DFT results

Task: estimate the r2SCAN+rVV10 result for the TiO₂(101) [P4₂/mnm]/hexagonal Ru(0001) interface (remark: this method missed its lab check).
Answer: out-of-plane static permittivity of the film's bulk crystal 476 and bulk high-frequency dielectric constant of the film material along the film normal 7.46